crystal & space group & system & theory & remark & result \\
\hline
MgGa$_{2}$TeO$_{6}$ & C2/c, monoclinic & - & r2SCAN shifted to the HSE06 gap & - & direct absorption onset at α = 1 μm⁻¹ 4.30 eV; theoretical absorption threshold measured from the band-gap energy 0.03 eV; direct absorption onset at α = 10 μm⁻¹ 4.58 eV; absorption coefficient at 589 nm from direct transitions 0.00 per μm; theoretical maximum power conversion efficiency of a 0.5 μm thick solar cell from direct absorption 0.0 % \\
C$_{12}$H$_{12}$ClNO$_{3}$ & P$\bar{1}$, triclinic & - & HSE06 & - & theoretical band gap E$_{g}$ 3.5 eV \\
Ga2GeTe & I-42d & interstitial Ge & r2SCAN+rVV10 with HSE06 band edges & further charges may be stable & no-phonon line energy for hole trapping by the defect in charge state -2 0.76 eV; relaxation energy E$_{rel}$ (hole capture, initial charge -2) 0.21 eV; mean energy of the phonons coupled to hole capture by a centre of charge -2 15 meV; Huang–Rhys factor S (lower bound, hole capture, q = -2) 13.9; classical activation barrier to radiationless hole capture at a centre of charge -2 0.35 eV; luminescence band maximum for radiative capture of a hole by the defect with charge -2 0.55 eV \\
Pd$_{5}$SnTe$_{2}$ & I4/mmm, tetragonal & - & r2SCAN & - & E$_{form}$ -0.4 eV/atom \\